Computed values

Calculations on Ir3Bi2S2 in R-3m with PBEsol yield an electrical resistivity of a square nanowire 8 nm wide at 300 K of 58.2 uOhm cm.

With r²SCAN, we obtain for Mn2Ni3Ga in P-3m1 a net magnetization of 1.54 T and a spin polarisation at the Fermi level of -58 %.

With r²SCAN, we obtain for Ir3Ga2B in Pmm2 a mean Bader basin volume V_Bader of Ir of 17.2 Å³, a mean Bader basin volume V_Bader of Ga of 10.5 Å³ and a mean Bader basin volume V_Bader of B of 6.4 Å³.

Calculations on In on Sn's site in Ag2SnGeS4 in Pmn21 with r2SCAN with HSE06 band edges yield a zero-phonon energy for electron capture at a centre of charge 0 of 1.25 eV, a lattice reorganization energy λ (e⁻ capture, initial q = 0) of 0.39 eV, a mean phonon energy of the q → q − 1 electron-capture transition with q = 0 of 22 meV, a lower-bound Huang-Rhys factor for capture of an electron by the defect with charge 0 of 17.5, a classical barrier height Eb for radiationless electron capture at defect charge 0 of 0.49 eV and an Eem (radiative e⁻ capture, initial charge 0) of 0.87 eV.

Calculations on Rb3H2I3 in P-1 with r2SCAN+rVV10 yield a splitting of the top two valence bands of 0.03 eV.

Calculations on CsBa2Cr2H11 in I4/mmm with r2SCAN shifted to the HSE06 gap yield a no(589 nm) of 1.85 and a refractive index at 589 nm for light polarized along c of 1.84.

Calculations on Zr4HfVN6 in C2/m with PET-OMat-S (machine-learned potential) yield an enthalpy of formation of -1.40 eV per atom.

Calculations on Ba5Ge3 in I4/mcm with r²SCAN yield a modulus of rigidity of 15 GPa and a modulus of elasticity of 38 GPa.

Calculations on Ca3FeAlHf2SiO12 in I-42d with r2SCAN+U yield an E(VB) − E(VB−1) in the spin channel of the valence-band maximum of 0.01 eV.

With r2SCAN+rVV10, we obtain for Cs2CaMgAs2 in Ibam a NN Mg–As separation of 2.76 Å, a NN Ca–As separation of 2.92 Å and a NN Cs–As separation of 3.64 Å.

Calculations on As on Te's site next to a vacancy of Te in zinc-blende CdTe in F-43m with HSE06 (remark: the host may rearrange around As_Te–v_Te(-1); shallow levels aren't counted) yield a lowest stable charge state of -1 e.

Calculations on a cobalt substitutional on germanium (Co_Ge) in Ge3TeSe2 in P3m1 (site 1b at 1/3 2/3 0.32) with r2SCAN+rVV10 with HSE06 band edges yield a charge-state transition level (0/1−) referenced to the VBM of 0.16 eV and a charge-state transition level (0/1−) under the CBM of 0.54 eV.

With r²SCAN, we obtain for a (001) slab of Ba3Ta2O7 in I4/mmm a γ_surf of 0.44 J m-2.

With r2SCAN+rVV10, we obtain for Ir(111)/ZnGa2O4(001) (remark: this method failed a lab check: a work of adhesion's change between two substrates) a W_sep of 1.28 J m-2, a work of adhesion (limited to the metal's work of cohesion) of 1.28 J m-2 and an angle of contact of 124 deg.

Calculations on Sr4Al6O12S in I-43m with r²SCAN yield a NN Al–O separation of 1.75 Å, a NN Sr–O separation of 2.47 Å and a NN Sr–S separation of 2.97 Å.

With LAK, we obtain for ordered CoAsTe0.75Se0.25 in R3 (on the lattice of Ir4As4Te3Se) a calculated bandgap energy of 0.71 eV.

Calculations on a neutral aluminum antisite on the vanadium site (Al_V) (3-fold site) in V3AlC2 in P6_3/mmc (48-atom cell, from the pure elements) with MACE-MPA-0 (machine-learned potential) yield a formation energy E_f of 2.03 eV.

Calculations on LaYRu4P4 in P4/mmm with r²SCAN yield a modulus of rigidity of 84.1 GPa, a modulus of elasticity of 211 GPa, a Poisson's ratio (μ) of 0.25, a theoretical density of 7.52 g/cc, a hydrostatic bulk modulus of 130 GPa and a universal elastic anisotropy index of 0.95.

Calculations on P63mc AlN(10-10) on P3221 SiO2(10-10), fit 2 with r2SCAN+rVV10 yield a shortest interatomic distance across the interface of 1.72 Å.

With r2SCAN with HSE06 band edges, we obtain for a tellurium substitutional on arsenic (Te_As) in boron subarsenide (B6As) (in the growth that favours it most) (remark: further charges may be stable) a defect formation enthalpy with the Fermi energy at midgap of 0.74 eV.

With MVS, we obtain for Ca6ZrS8 in Fm-3m a calculated bandgap energy of 2.68 eV.

With r2SCAN with HSE06 band edges, we obtain for a tungsten substitutional on niobium (W_Nb) in barium metaniobate (BaNb2O6) in Pbam (remark: further charges may be stable) a number of unpaired spins in charge state +1 of 0.00 and a number of unpaired spins in charge state 0 of 1.

With r²SCAN, we obtain for LuCr4Al8 in I4/mmm a ħω_p of 2.23 eV, a root mean square (RMS) electron velocity on the Fermi surface of 3.17 ×10⁵ m/s, a ρ0 × λ of 33.4 ×10⁻¹⁶ Ω m², a ħω_p,min of 1.58 eV, a largest intraband plasma frequency of 2.49 eV and a ρλ along the most favorable axis of 27.2 ×10⁻¹⁶ Ω m².

Calculations on a dilute S solute in Nb3B4 in Immm with r²SCAN (remark: it replaces B) yield an E_sol at the solubility limit of 4.07 eV and a solute relaxation volume of 5.8 Å³ per solute atom.